Calculated properties

| compound | method | remark | Allen-Feldman thermal conductivity at 300 K [W/(m K)] | thermal diffusivity at 300 K [mm²/s] |
|---|---|---|---|---|
| amorphous (SnO2)0.513(GeO2)0.287(WO3)0.174(Al2O3)0.026 | r²SCAN+rVV10 | a learned potential made the glass; this method failed its lab check; its conductivities tend to be low | 0.623 | 0.279 |